Calculated properties

F2O3SeZr (space group #62) by r2SCAN → unit-cell volume 399.0 Å³, number of atoms in the cell 28
Ag5Sc6Sn (space group #71) by r2SCAN+D3(BJ) → conventional cell volume (Z = 2) 479.1 Å³
CsEu2F7 (space group #65) by r2SCAN+rVV10 → conventional cell volume 371.8 Å³, number of atoms in the cell 20, volume per atom 18.59 Å³
SrZnTaO4 (space group I4mm) by MACE-MPA-0 (machine-learned potential) → unit cell volume 202.8 Å³, number of atoms in the cell 14, volume per atom 14.49 Å³
B2 AgLu by PBE+D3(BJ) → volume of the unit cell (Z = 1) 43.55 Å³
Be3Ni6W2 (space group #139) by r2SCAN → conventional cell volume (22 atoms) 229.9 Å³, volume per atom 10.45 Å³
Nb7C2N5 (space group Immm) by r2SCAN → unit cell volume 305.3 Å³, number of atoms in the cell 28
Ag (metallic silver) (space group #229) by RPBE → conventional cell volume (2 atoms) 38.05 Å³
Co4Ge2Hf2Si2Zr (space group #71) by PET-OMat-S (machine-learned potential) → volume of the unit cell 316.4 Å³, number of atoms in the cell 22
ZnGeS2 (space group P4mm) by optB88-vdW → unit-cell volume (Z = 1) 87.21 Å³, volume per atom 21.80 Å³
C (space group R-3m) by r2SCAN+rVV10 → unit cell volume (hexagonal axes, 12 atoms) 107.9 Å³, volume per atom 8.988 Å³
K4Au7Ge2 (space group R-3m) by PBE → conventional cell volume (hexagonal axes, Z = 3) 1072 Å³